With r²SCAN+rVV10, we obtain for a-Ga$_{0.28}$Ge$_{0.29}$Te$_{0.26}$Se$_{0.17}$ (remark: a learned potential made the glass) a dens. of 5.186 g/cm3, a Young's modulus E of 43.066 GPa, a ⟨CN⟩ of 3.397, an average bond length of 2.561 angstrom and a formation energy of -0.194 eV atom⁻¹.
With r²SCAN+rVV10, we obtain for a-Zn$_{0.8}$Si$_{0.2}$O$_{1.2}$ (remark: a learned potential made the glass) a dens. of 4.846 g/cm3, a Young's modulus E of 84.924 GPa, an avg. CN of cations of 4.170, an average bond length of 1.916 angstrom and a formation energy of -1.941 eV atom⁻¹.
Calculations on K$_{3}$NaAg$_{2}$SbBi (No. 6) with DFT-PBEsol yield a crystallographic density D$_{x}$ of 4.442 g/cm3, a mean nearest-neighbour distance of 3.089 angstrom, a unit-cell edge length a of 6.395 angstrom, a b of 6.062 angstrom, a lattice constant c of 6.793 angstrom and a cell angle beta (conventional cell) of 102.9 degrees.
Calculations on a-Ca$_{0.4}$Al$_{0.33}$Si$_{0.27}$O$_{1.435}$ with r²SCAN+rVV10 (remark: a learned potential made the glass) yield a mass density ρ$_{m}$ of 2.89 g/cm3.
With r²SCAN+rVV10, we obtain for a-Si$_{0.63}$Al$_{0.27}$B$_{0.1}$O$_{1.815}$ (remark: a learned potential made the glass) a mass density ρ$_{m}$ of 2.34 g/cm3.
Calculations on Sc$_{2}$WN$_{4}$ (No. 51) with DFT (r2SCAN) yield a crystallographic density D$_{x}$ of 6.16 g/cm3 and an E$_{coh}$ per atom of 6.43 eV atom⁻¹.
Calculations on CaTm$_{12}$H$_{4}$O$_{11}$F$_{12}$ (No. 156) with DFT (r2SCAN) yield a crystallographic density D$_{x}$ of 8.29 g/cm3 and an energy relative to competing phases of 72 meV atom⁻¹.
In the lab, Nb3Ge (Pm-3n) shows a density of 8.47 g/cm³ (β-W type, X-ray density). Calculations on A15 Nb$_{3}$Ge with DFT (r2SCAN) yield a crystallographic density D$_{x}$ of 8.57 g/cm3, an energy relative to competing phases of 50 meV atom⁻¹, an E$_{coh}$ per atom of 6.11 eV atom⁻¹ and a DOS at the Fermi level of 1.33 per eV per atom.
With DFT (r2SCAN), we obtain for MgZn10In (Pmmm) a crystallographic density D$_{x}$ of 6.67 g/cm3.
With rev-vdW-DF2, we obtain for CdSn3O4 (P4mm) a crystallographic density D$_{x}$ of 6.127 g/cm3, a mean nearest-neighbour distance of 2.230 angstrom, a unit-cell edge length a of 3.920 angstrom, a lattice constant c of 9.393 angstrom and a mean bond length between the Cd site and its 4 nearest neighbours of 2.206 angstrom.
Calculations on Cu$_{2}$CdSnTe$_{3}$S (No. 8) with r²SCAN+rVV10 yield a crystallographic density D$_{x}$ of 5.88 g/cm3, an energy relative to competing phases of 32 meV atom⁻¹ and an E$_{coh}$ per atom of 3.25 eV atom⁻¹.
With hybrid DFT (HSE06), we obtain for Sc$_{2}$CSe (No. 194) a crystallographic density D$_{x}$ of 4.62 g/cm3 and an energy relative to competing phases of -81 meV atom⁻¹.
With DFT (r2SCAN), we obtain for Sc$_{2}$Ti$_{2}$O$_{7}$ (No. 12) a crystallographic density D$_{x}$ of 3.43 g/cm3 and an E$_{coh}$ per atom of 6.95 eV atom⁻¹.
With DFT (r2SCAN), we obtain for Fe$_{0.56}$Nb$_{0.16}$Ta$_{0.12}$Si$_{0.16}$ metallic glass (remark: a learned potential made the glass) a mass density ρ$_{m}$ of 8.84 g/cm3.
With DFT (r2SCAN), we obtain for NaCaSb (P-62m) a crystallographic density D$_{x}$ of 3.54 g/cm3, an energy relative to competing phases of -27 meV atom⁻¹ and an E$_{coh}$ per atom of 2.86 eV atom⁻¹.
With r²SCAN+rVV10, we obtain for a-Ge$_{0.4}$Sb$_{0.14}$Te$_{0.46}$ (remark: a learned potential made the glass) a mass density ρ$_{m}$ of 5.60 g/cm3.
Calculations on Cd$_{4}$Sn$_{4}$PNAs$_{6}$ (No. 1) with DFT-PBEsol yield a crystallographic density D$_{x}$ of 5.731 g/cm3, a mean nearest-neighbour distance of 2.449 angstrom, a unit-cell edge length a of 7.097 angstrom, a b of 7.204 angstrom and a lattice constant c of 8.440 angstrom.
In experiments on NaNO3 (R-3c), the density is 2.25 g/cm³ (soda-niter) and the cohesive energy is 1795.4 kJ/mol (enthalpy of atomisation at 298.15 K). Calculations on nitratine (NaNO$_{3}$) with DFT (r2SCAN) yield a crystallographic density D$_{x}$ of 2.32 g/cm3 and an E$_{coh}$ per atom of 3.88 eV atom⁻¹.
With DFT (r2SCAN), we obtain for CdPdAs$_{4}$O$_{12}$ (No. 162) a crystallographic density D$_{x}$ of 6.05 g/cm3, an energy relative to competing phases of 2 meV atom⁻¹ and an E$_{coh}$ per atom of 4.07 eV atom⁻¹.
Calculations on V14MoAu (P4/mmm) with DFT (r2SCAN) yield a crystallographic density D$_{x}$ of 7.64 g/cm3.
Calculations on Sr$_{2}$Zn$_{4}$Ga$_{3}$Si (No. 115) with DFT (r2SCAN) yield a crystallographic density D$_{x}$ of 5.63 g/cm3.
With DFT (r2SCAN), we obtain for GaNb3O6 (P6322) a crystallographic density D$_{x}$ of 6.49 g/cm3 and an E$_{coh}$ per atom of 6.32 eV atom⁻¹.
Calculations on a-SiAlO$_{x}$N$_{y}$ (Si:Al = 56:44, O:N = 61:39) with a learned potential yield a dens. of 2.782 g/cm3, a number density n of 82.978 atoms/nm³ and a cation coordination number (average) of 4.120.
Calculations on a-SiCaO$_{x}$N$_{y}$ (Si:Ca = 91:9, O:N = 45:55) with r²SCAN+rVV10 (remark: a learned potential made the glass) yield a dens. of 2.840 g/cm3, a Young's modulus E of 163.080 GPa, an avg. CN of cations of 4.176, an average bond length of 1.801 angstrom and a formation energy of -1.885 eV atom⁻¹.